At the r2SCAN, of the electrons alone, at long wavelengths level, Pb3Bi2Te6 [C2/m] shows a birefringence magnitude of 0.475 and a real part of the refractive index of 5.159.